Computed values

R3m GeTe(11-20) on F-43m AlSb(110) by r2SCAN+rVV10 with HSE06 band edges => band offset CBM(GeTe) − CBM(AlSb) -0.51 eV
zinc-blende ZnTe (110)/rhombohedral GeTe (11$\bar{2}$0) stack by r2SCAN+rVV10 with HSE06 band edges => band offset CBM(ZnTe) − CBM(GeTe) 0.712 eV